Simulation summary

orthorhombic CdMgTe$_2$ (Pmc2$_1$), (010) facet, CdTe-terminated, with MgTe beneath by r2SCAN+rVV10 -> tensile surface stress averaged over directions 0.2 N/m
BaBi3 (Pm-3m), (100) surface, ending in half a plane of Bi over BaBi by r2SCAN+rVV10 -> tensile surface stress averaged over directions -0.1 N/m
monoclinic Cr$_2$NiSe$_4$ (C2/m), (20$\bar{1}$) facet, Se-terminated, with Cr beneath by DFT-r2SCAN -> tensile surface stress averaged over directions 1.1 N/m
monoclinic BaSn$_2$O$_4$H$_2$ (P2$_1$/m), (10$\bar{1}$) facet, terminated by H (out of OH), with O (out of OH) and H beneath by r2SCAN+rVV10 -> tensile surface stress averaged over directions 0.3 N/m
mullite-type Al$_4$Bi$_2$O$_9$, (010) facet, terminated by Bi (out of BiAl), with 2 O, Al (out of BiAl), O, O, Al$_2$O, O, O, BiAl, 2 O, 2 O, BiAl and O beneath by DFT-r2SCAN -> tensile surface stress averaged over directions 1.8 N/m
rock-salt PbSe (Fm-3m), (111) surface, ending in half a plane of Pb over Se by r2SCAN+rVV10 -> tensile surface stress averaged over directions 0.3 N/m
GdNiO3 (Pnma), (121) surface, ending in O over 4 O and Gd by DFT-r2SCAN -> tensile surface stress averaged over directions 0.6 N/m
tetragonal ZnMgSe$_2$ (P$\bar{4}$m2), (001) facet, terminated by half a plane of Zn, with Se beneath by r2SCAN+rVV10 -> tensile surface stress averaged over directions -0.3 N/m
Ca2Zr3O8 (C2/m), (100) surface, ending in Ca over 2 O by DFT-r2SCAN -> tensile surface stress averaged over directions -1.4 N/m
EuCu (Pnma), (100) surface, ending in Eu over Cu by DFT-r2SCAN -> tensile surface stress averaged over directions 0.8 N/m
tetragonal Fe$_2$SrAs$_2$ (I4/mmm), (001) facet, terminated by half a plane of Sr, with As beneath by DFT-r2SCAN -> tensile surface stress averaged over directions -0.1 N/m
tetragonal MnRh$_2$Sb, (101) facet, terminated by half a plane of Sb, with Rh beneath by DFT-r2SCAN -> tensile surface stress averaged over directions 2.3 N/m
tetragonal CoFeLa$_2$Si$_2$ (P$\bar{4}$m2), (001) facet, La-terminated, with Si beneath by DFT-r2SCAN -> tensile surface stress averaged over directions 0.8 N/m
HoZn2 (Imma), (011) surface, ending in HoZn over Zn by DFT-r2SCAN -> tensile surface stress averaged over directions 0.9 N/m
Ca6Te5Se (C2/m), (131) surface, ending in Ca6Te5Se over Ca6Te5Se by r2SCAN+rVV10 -> tensile surface stress averaged over directions 0.8 N/m
tetragonal Co$_2$LuGe$_2$ (I4/mmm), (001) facet, terminated by half a plane of Lu, with Ge beneath by DFT-r2SCAN -> tensile surface stress averaged over directions 0.7 N/m
monoclinic GaInAu$_2$ (P2$_1$/m), (100) facet, terminated by 2 Au, with In beneath by DFT-r2SCAN -> tensile surface stress averaged over directions 0.6 N/m
Hf3CN2 (Immm), (010) surface, ending in Hf3CN2 over Hf3CN2 by DFT-r2SCAN -> tensile surface stress averaged over directions 3.8 N/m
monoclinic Sb$_2$S$_3$ (P2$_1$/m), (011) facet, terminated by 2 Sb, with S beneath by r2SCAN+rVV10 -> tensile surface stress averaged over directions -0.1 N/m
Heusler Pd2HfSn (Fm-3m), (110) surface, ending in Pd2HfSn over Pd2HfSn by DFT-r2SCAN -> tensile surface stress averaged over directions 2.5 N/m
tetragonal CdPd$_2$Ce$_2$ (P4/mbm), (201) facet, terminated by half a plane of Cd, with Ce beneath by DFT-r2SCAN -> tensile surface stress averaged over directions 0.7 N/m
BaMgSi (P4/nmm), (001) surface, ending in Ba over Si by DFT-r2SCAN -> tensile surface stress averaged over directions 0.8 N/m
Gd2CBr (P63/mmc), (10-10) surface, ending in Br (out of Gd2Br) over 2 Gd (out of Gd2Br) and 2 C by DFT-r2SCAN -> tensile surface stress averaged over directions 0.6 N/m
Nb3GaC (Cmcm), (010) surface, ending in Ga over 2 Nb by DFT-r2SCAN -> tensile surface stress averaged over directions 1.5 N/m